formula; space group; functional; result
Pt8Cr2W; Immm; r²SCAN; "number of 5d electrons per tungsten atom in filled states 4.8; DOS-weighted average of E − EF over occupied W 5d states -3.85 eV; number of 3d electrons per chromium atom in filled states 4.8; DOS-weighted average of E − EF over occupied Cr 3d states -1.95 eV; number of 5d electrons per platinum atom in filled states 8.9; DOS-weighted average of E − EF over occupied Pt 5d states -3.69 eV"
Mn7SrO12; Im-3; r²SCAN+U; "wavelength of the reflectance dip 440 nm; reflectance R(λ_dip) 13 %"